Computed values

formula & space group & theory & remark & result \\
\hline
cadmium indium sulfide & Fd-3m & r2SCAN+rVV10 & - & unit cell volume 1285 Å³; number of formula units Z 8 \\
MoFeB & P-62m & GGA-PBEsol & - & unit cell volume 91.55 Å³; number of atoms in the cell 9; volume per atom 10.17 Å³ \\
ZrIr6Al & P4/mmm & GGA-PBEsol & - & unit cell volume (8 atoms) 116.7 Å³ \\
CdHg2Zn3Te6 & Cm & Stillinger-Weber (force field) & - & unit cell volume (Z = 2) 743.2 Å³ \\
BaPbTi2O6 & Pmm2 & MACE-MPA-0 (machine-learned potential) & doubtful: it relaxed to a cell whose proportions differ from the given one's by over 8% & unit cell volume (10 atoms) 139.4 Å³; volume per atom 13.94 Å³ \\
ZrSnS2Se2 & Pm & PBE+D3(BJ) & - & unit cell volume (6 atoms) 144.3 Å³; volume per atom 24.04 Å³ \\
CsLiBe2I3BrCl2 & P1 & r2SCAN+rVV10 & - & unit cell volume (10 atoms) 305.9 Å³ \\
TaTiCo4Al2 & P4/mmm & OFR2 & - & unit cell volume (Z = 1) 99.24 Å³ \\
CaLaIrGe2 & C2/m & r²SCAN & - & unit cell volume 469.4 Å³; number of formula units Z 4 \\
purple plague (AuAl2) & Fm-3m & SevenNet-l3i5 (machine-learned potential) & - & unit cell volume 222.9 Å³; number of atoms in the cell 12; volume per atom 18.57 Å³ \\
PuTa2Ru3 & P-3m1 & r²SCAN & - & unit cell volume 105.7 Å³; number of atoms in the cell 6 \\
Ti4P5 & I4/m & r²SCAN & - & unit cell volume 301.1 Å³; number of formula units Z 2; volume per atom 16.73 Å³ \\